## antifluorite lithium sulfide
r2SCAN+D3(BJ) results
unit cell volume: 181.1 Å³
number of formula units Z: 4

## tin monophosphide (SnP) (R-3m, #166)
rev-vdW-DF2 results
unit cell volume (hexagonal axes): 322.9 Å³
number of atoms in the cell: 12

## ordered HfSi₀.₅Ge₀.₅ (Pmma, #51)
PBE results
unit cell volume (8 atoms): 164.3 Å³

## ScIrGa (Pnma, #62)
PBEsol results
unit cell volume (12 atoms): 199.5 Å³